Within r²SCAN+rVV10, TiTaTe₄ in #164 is found to have a reflectance (450 nm) of 32 %, a reflectance (550 nm) of 34 %, a reflectance (633 nm) of 36 % and a reflectance (650 nm) of 37 %.
Within r2SCAN, NbAuGaAl in #47 is found to have a states at Fermi level with spin-orbit coupling of 0.24 per eV per atom.